Crystal & Space group & Case & Method & Result \\
\hline
CCoTb & P4$_2$/mmc & - & r2SCAN meta-GGA & Tb-5d N(E$_F$) per eV per Tb atom 0.077; Co-3d N(E$_F$) per eV per Co atom 0.49; C-2p N(E$_F$) per eV per C atom 0.083 \\
orthorhombic BiSbSe$_3$ & Pnma & - & HSE06 hybrid DFT & computed minimum direct energy gap 1.40 eV; computed band gap with SOC 0.99 eV; computed direct gap E$_g$,dir with spin-orbit coupling included 1.05 eV \\
BCl$_{12}$Sc$_7$ & R3 & absolute temperature 300 K & r2SCAN meta-GGA & lattice thermal conductivity κ$_L$ of an individual 100 nm crystallite along the a axis 1.4 W m-1 K-1; grain-interior phonon thermal conductivity parallel to b at 100 nm grain size 1.4 W m-1 K-1; single-grain lattice thermal conductivity κ$_l$ (c axis, 100 nm grain) 1.9 W m-1 K-1 \\
Cu$_2$LaSc & R$\bar{3}$m & - & r2SCAN meta-GGA & DOS at E$_F$ 0.60 per eV per atom \\
O$_4$SnW & Cmmm & recoil-free γ-ray resonance absorption by tin-119 & r2SCAN meta-GGA & mean IS (vs. CaSnO$_3$ or SnO$_2$) 0.30 mm/s \\
C$_{12}$H$_{10}$F$_3$N$_3$O & P$\bar{1}$ & - & r2SCAN+rVV10 & computed minimum direct energy gap 3.93 eV \\
BaGeP & Pmma & - & r2SCAN+rVV10 & average Ba Bader charge 1.35 e; average Ge Bader charge -0.18 e; average P Bader charge -1.17 e \\
Ir5Ni & P4/mmm & - & r2SCAN meta-GGA & lowest zone-center optical phonon frequency (negative if imaginary) 81.01 cm^-1 \\